First-principles data

Task: estimate the r2SCAN+rVV10 result for Bi2Te2S in R3m, No. 160 (at 300 K).
Answer: median vg of heat-carrying phonons along the κ_max direction 1.1 km/s and median lifetime of heat-carrying phonons along the direction of highest thermal conductivity 11 ps

Q: What does HSE06 give for a complex of La-site Sr and interstitial H in hexagonal lanthanum oxide?
A: The (0/2-) thermodynamic transition level above the valence band edge is 3.51 eV and the (0/2-) thermodynamic transition level below the conduction band edge is 1.79 eV.

Task: estimate the r2SCAN+rVV10 result for SnO2(100)/KLaO2(0001).
Answer: work of separation (WoS) 0.54 J/m2, smallest cross-interface atomic separation 2.76 Å and interface dipole (ID) 3.98 eV

Q: What does r2SCAN with HSE06 band edges give for a substitutional N impurity in hexagonal-diamond germanium?
A: The unpaired electron count at charge 0 is 1 and the unpaired electron count at charge -1 is 0.00.

Q: What does r²SCAN give for ZnGa2SnN4 in Pc, No. 7?
A: The bulk modulus is 174 GPa.

Q: What does r²SCAN give for Fe2Pd in Fd-3m, No. 227?
A: The reflectance at 450 nm is 57 %, the reflectance at 550 nm is 53 %, the reflectance at 633 nm is 51 % and the reflectance at 650 nm is 52 %.

Q: What does r²SCAN give for a TaIr contact on Cd2SeTe(110)?
A: The energy per unit interface area is 1.21 J/m2.

Task: estimate the r²SCAN result for Mg3ZrCu8 in P3m1, No. 156.
Answer: interband part of Im ε(ω) at a photon energy of 3 eV 8.5 and interband part of Im ε(ω) at a photon energy of 5 eV 6.2

Task: estimate the r²SCAN result for Sc2Ga8Al in P4/mmm, No. 123.
Answer: volume per atom 17.6 Å3/atom

Task: estimate the r2SCAN+rVV10 result for (NH4)2H2P2O6 in Pccn.
Answer: electric field gradient (EFG) Vzz at nitrogen nuclei 1.16 ×10²¹ V/m², EFG asymmetry parameter η at the N site 0.61, magnitude of the N quadrupole coupling constant 0.573 MHz, highest NQR transition frequency for N 0.518 MHz, electric field gradient (EFG) Vzz at phosphorus nuclei 2.91 ×10²¹ V/m² and EFG asymmetry parameter η at the P site 0.07

Task: estimate the G₀W₀@r2SCAN result for ZnBeSi2N4 in I-4, No. 82 (start: r²SCAN).
Answer: lowest direct Eg^QP (G0W0 from r2SCAN) 5.66 eV and ΔEg (direct minus fundamental, G0W0 from r²SCAN) 0.19 eV

Task: estimate the r²SCAN result for a beryllium–oxygen divacancy in wurtzite beryllium oxide.
Answer: (2+/1+) thermodynamic transition level above the valence band edge 0.04 eV, (1+/0) thermodynamic transition level above the valence band edge 0.75 eV, (0/1-) thermodynamic transition level above the valence band edge 4.60 eV and (1-/2-) thermodynamic transition level above the valence band edge 5.13 eV

Q: What does MACE-MPA-0 (machine-learned potential) give for TaZrCrRu in P4mm, No. 99 (on the lattice of TaNbCrRu)?
A: The minimum optical phonon frequency ω_min at the Γ point (imaginary modes negative) is 96.17 cm⁻¹.

Q: What does r2SCAN with HSE06 band edges give for Cd-site vanadium in Na3Cd2AsO6 in C2/m, No. 12 (in the growth that favours it most)?
A: The formation energy E_f of the defect with charge +3 for a Fermi level at the top of the valence band is -2.73 eV, the formation energy E_f of the defect with charge +2 for a Fermi level at the top of the valence band is -2.26 eV, the formation energy E_f of the defect with charge +1 for a Fermi level at the top of the valence band is -0.94 eV, the formation energy E_f of the defect with charge 0 for a Fermi level at the top of the valence band is 1.56 eV and the formation energy E_f of the defect with charge -1 for a Fermi level at the top of the valence band is 4.73 eV.

Q: What does r2SCAN+rVV10 with HSE06 band edges give for a Mg interstitial in Mg3Se2S in Cc, No. 9 (in the growth that favours it most)?
A: The formation energy E_f of the defect with charge +2 for a Fermi level at the top of the valence band is -3.62 eV.

Q: What does MS2 give for Ti3Se5 in C2/c, No. 15 (remark: doubtful: the average over energy may be far from the value at the Fermi level itself, and can even change the other way)?
A: The D(E) averaged from about 0.4 eV below to about 0.4 eV above EF is 0.668 states/eV per atom.

Q: What does r²SCAN give for Ca3In4Sn in Cmcm, No. 63?
A: The density of states at the Fermi energy including spin-orbit interaction is 0.37 per eV per atom.

Q: What does r2SCAN+rVV10 give for GeSe(100)/WSe2(0001)?
A: The work of separation (WoS) is 0.413 J/m2, the smallest cross-interface atomic separation is 3.44 Å and the interface dipole (ID) is 0.0478 eV.

Q: What does r2SCAN+rVV10 give for NpHAt2 in R3m, No. 160?
A: The mh (∥ ab) is 8.3 m₀ and the effective mass of holes in the c direction is 46 m₀.

In experiments on CaCrF5 (C2/c), the Curie-Weiss temperature is -28 K (powder, magnetic susceptibility).
Task: estimate the r2SCAN+U result for CaCrF5 in P21/c.
Answer: θCW 0.29 K

Q: What does r²SCAN give for NaBaPdF6 in C2, No. 5?
A: The net magnetic moment μ is 0.11 μB per atom.

Task: estimate the r²SCAN result for Sr2PtSn6 in P-3m1.
Answer: nearest-neighbour bond length d(Pt–Sn) 2.76 Å and nearest-neighbour bond length d(Sr–Sn) 3.45 Å

Task: estimate the r²SCAN result for Hf2CuGa in Amm2, No. 38.
Answer: reflectance at 450 nm 37 %, reflectance at 550 nm 44 %, reflectance at 633 nm 51 % and reflectance at 650 nm 52 %

Task: estimate the r²SCAN result for Rb3BeF5 in I4/mcm.
Answer: formation energy relative to the convex hull 0.0 meV atom⁻¹, cohesion energy 4.37 eV per atom and density ρ 3.85 g/cm3

Q: What does r²SCAN give for Tl2FePd3S6 in P-3m1, No. 164?
A: The calculated band-gap energy is 0.66 eV.

Task: estimate the r²SCAN result for crystalline Zr3TaN4 on amorphous HfO2 with 2 O/nm² between them (remark: a learned potential made the glass).
Answer: separated-electrode WF 4.628 eV and rigid work of separation 4.274 J/m2

Task: estimate the HSE06 + spin-orbit coupling result for p-type carriers in Rb2Te5 in C2/m, No. 12.
Answer: largest ratio of power factor to scattering time at 300 K with a thermopower of at least 100 μV/K in magnitude 3.0 ×10¹⁰ W/(m K² s)

Q: What does r²SCAN give for Ti4GaC2Bi in P-6m2?
A: The unscreened free-electron (Drude) plasma energy is 4.01 eV, the smallest principal value of unscreened ħω_p is 1.69 eV, the lowest plasmon excitation energy is 15.54 eV, the plasmonic figure of merit −ε′/ε″ at 633 nm is 0.07, the solar absorptivity of the opaque material is 43 % and the light transmittance τv of a 10 nm layer is 29 %.

Q: What does r2SCAN+rVV10 give for amorphous (Ta2O5)0.6(TiO2)0.224(HfO2)0.176 (remark: a learned potential made the glass; this method failed its lab check; its conductivities tend to be low)?
A: The κAF at 300 K is 0.730 W/m-K and the thermal diffusivity coefficient at 300 K is 0.315 mm²/s.

Q: What does r2SCAN+rVV10 give for PdSb2(110)/Cu2HgGeS4(110) (remark: this method failed a lab check: work of separation)?
A: The work of separation (WoS) is 1.01 J/m2.

Q: What does r²SCAN give for a neutral vanadium vacancy in cesium metavanadate (CsVO3) in Pbcm, No. 57 (V-rich)?
A: The formation enthalpy is 11.21 eV.

Q: What does r²SCAN give for SrFeCoSi2 in I-4m2, No. 119?
A: The density of states at the Fermi energy is 0.41 per eV per atom.